DFT results

Calculations on Ta4CoRh (#124) with DFT (r2SCAN) yield a ratio of absorption cross-section to particle volume for a small sphere suspended in water at wavelengths of 400 to 700 nm of 11 μm²/μm³ and a ratio of absorption cross-section to particle volume for a small sphere suspended in water at wavelengths of 700 to 1350 nm of 3.3 μm²/μm³.
Calculations on TbGa2 (P6/mmm) with DFT (r2SCAN) yield a ratio of absorption cross-section to particle volume for a small sphere suspended in water at wavelengths of 400 to 700 nm of 13 μm²/μm³ and a ratio of absorption cross-section to particle volume for a small sphere suspended in water at wavelengths of 700 to 1350 nm of 7.2 μm²/μm³.